Calculated properties

Crystal	Space group	Method	Remark	Result
Y$_2$Zn$_2$In	Cmmm	DFT (r2SCAN)	-	zz component of the Y electric-field-gradient tensor in its principal axis system -1.90 ×10²¹ V/m²; electric field gradient asymmetry η at the yttrium nucleus 0.01; zz component of the Zn electric-field-gradient tensor in its principal axis system -4.61 ×10²¹ V/m²; electric field gradient asymmetry η at the zinc nucleus 1; Zn NQCC (absolute value) 13.6 MHz; maximum zinc nuclear quadrupole resonance (NQR) frequency 3.60 MHz
TiFeNiSi$_2$	I$\bar{4}$m2	optPBE-vdW	without LO-TO splitting	highest Γ-point phonon frequency 532 cm^-1